Calculated properties

crystal  space group  functional  result
Cd2Zn4STe4Se  Cm  r²SCAN  volume of the conventional unit cell 672.9 Å³; number of atoms in the cell 24
NbAl5  P6322  r²SCAN  conventional cell volume (Z = 2) 192.2 Å³
IrCuS3  C2/m  r²SCAN  volume of the unit cell (20 atoms) 343.1 Å³; volume per atom 17.16 Å³
rutile-type ZrO2  -  r2SCAN+rVV10  volume of the unit cell (6 atoms) 76.74 Å³
Pb2TiSnO6  I4/mmm  PET-MAD-S 1.6 (machine-learned potential)  volume of the conventional unit cell (Z = 2) 257.2 Å³
Ca3O2(SO4)  Cmc21  r²SCAN  volume of the unit cell (Z = 4) 582.8 Å³
HfZrTi2O8  Cm  r²SCAN  volume of the conventional unit cell 318.7 Å³; number of formula units Z 2; volume per atom 13.28 Å³
Ti8TaWCo6  I4/mmm  PBEsol  unit cell volume (Z = 2) 433.5 Å³
Cd2Al  P-62m  PBEsol  cell volume (9 atoms) 182.4 Å³
LaGaSe2  Pmc21  PET-OMat-S (machine-learned potential)  unit cell volume 202.1 Å³; number of formula units Z 2; volume per atom 25.27 Å³
Zr3Mg2  R-3m  MACE-MPA-0 (machine-learned potential)  volume of the unit cell (hexagonal axes, Z = 3) 335.0 Å³
Pd4Cu3Sn2  C2/m  HSE06  unit cell volume (Z = 2) 272.2 Å³